Computed values

Within DFT-r2SCAN, the 121Sb Mössbauer spectrum of NiSb(PO4)2 (P21/m) is found to have a Sb isomer shift δ (vs. InSb) of -2.87 mm/s, an electric quadrupole interaction parameter eQV_zz for antimony of 2.08 mm/s, a Vzz at the Sb nucleus of -4.74 ×10²¹ V/m² and an electric field gradient asymmetry η at the antimony nucleus of 0.08. Within r2SCAN with HSE06 band edges, a Ge vacancy defect (v(Ge)) in AgCuGeHgS4 (I-4, No. 82) (in the growth that favours it most) (remark: further charges may be stable) is found to have a ΔHf (EF = E_VBM + Eg/2) of 3.08 eV. Within DFT (LDA), AgBaSbSr (F-43m, No. 216) is found to have a median energy of optical transitions of 0.888 eV. Within r2SCAN+rVV10, CaHgSi (F-43m, No. 216) is found to have a rigidity modulus of 29 GPa and a Young modulus of 73 GPa. Within DFT-r2SCAN, GdPb3 (Pm-3m, No. 221) is found to have a total DOS at the Fermi energy calculated with SOC of 0.73 per eV per atom. MnNa6S4 (P6_3mc, No. 186) was studied in DFT-HSE06, where its high-frequency relative permittivity equals 3.55, its refr. index equals 1.88, its optical birefringence equals 0.018, its normal-incidence reflectivity from ε∞ equals 0.094 and its αe equals 26.3 Å³ per formula unit. Within DFT-r2SCAN, GaMgPtRu (Pmmm, No. 47) is found to have a nearest-neighbour Mg–Pt distance of 2.63 Å and a nearest-neighbour Ru–Ga distance of 2.63 Å. Within DFT-HSE06, Al4C5Hf2 (R-3m, No. 166) is found to have a calculated band gap with SOC of 0.00 eV.